First-principles data

CaMgSi2O6 (C2/c, #15), O-site N (N_O), 8f (0.15, 0.49, 0.43) by DD-RSH-CAM => charge-state transition level (0/+1) referenced to the VBM 3.23 eV, charge-state transition level (0/+1) under the CBM 5.82 eV, charge-state transition level (-1/0) referenced to the VBM 4.85 eV, charge-state transition level (-1/0) under the CBM 4.19 eV